First-principles data

formula & space group & method & absolute value of eQV_zz/h at the potassium nucleus [MHz] & highest pure quadrupole resonance frequency of potassium [MHz] & germanium electric field gradient (Vzz) [×10²¹ V/m²] & electric field gradient asymmetry η at the germanium nucleus & absolute value of eQV_zz/h at the germanium nucleus [MHz] & highest pure quadrupole resonance frequency of germanium [MHz] \\
\hline
K₂RbGeF₈ & P2/m, #10 & r2SCAN & 1.29 & 0.657 & 1.39 & 0.21 & 6.58 & 1.09 \\